Simulation summary

CoCrO₈P₂ (P2₁/m, #11) was studied in r2SCAN+U, where its electron mass (at 12° from the normal to the bc plane) equals 8.4 m_e, its electron mass (along b) equals 20 m_e and its electron mass (at 12° from c) equals 29 m_e.

LaFe12O19 (P63/mmc) was studied in r2SCAN+U, where its electron mass (in the ab plane) equals 1.7 m_e and its electron mass (along c) equals 5.2 m_e.

C12H19Cl3N2O (P1) was studied in r2SCAN+rVV10, where its electron mass (along a) equals 5.0 m_e.

Within r²SCAN, C₃S₃Sc₄Y₂ (C2/c, #15) is found to have an electron mass (along a) of 0.23 m_e, an electron mass (along b) of 0.26 m_e and an electron mass (normal to the ab plane) of 0.77 m_e.

C₂₄H₂₀N₂O₁₂ (P-1, #2) was studied in r2SCAN+rVV10, where its electron mass (at 2° from b) equals 1.1 m_e, its electron mass (at 30° from [101]) equals 15 m_e and its electron mass (at 16° from [10−1]) equals 21 m_e.

CsK₂S₄Sb (I-42m, #121) was studied in r2SCAN+rVV10, where its electron mass (in the ab plane) equals 1.4 m_e and its electron mass (along c) equals 1.1 m_e.

Within r²SCAN, GaO₃Sb (Pcca, #54) is found to have an electron mass (along a) of 0.36 m_e, an electron mass (along b) of 0.38 m_e and an electron mass (along c) of 0.43 m_e.

MnSe₂Zn (P3m1, #156) was studied in r²SCAN, where its electron mass (in the ab plane) equals 0.18 m_e and its electron mass (along c) equals 0.31 m_e.